PET-MAD-S 1.6 (machine-learned potential) gives PbPtCo$_{2}$O$_{4}$ in P2/m, #10 a unit cell volume of 90.93 Å³, a number of atoms in the cell of 8 and a volume per atom of 11.37 Å³.

PBEsol gives Li2ZnTi3O8 in P213 a unit cell volume (56 atoms) of 577.9 Å³.

r2SCAN predicts that Ga3AlP4 in I-42m has a volume of the unit cell of 325.4 Å³ and a number of formula units Z of 2.

HSEsol predicts that HfNiCuIn in F$\bar{4}$3m, #216 has a volume of the conventional unit cell of 243.0 Å³ and a number of formula units Z of 4.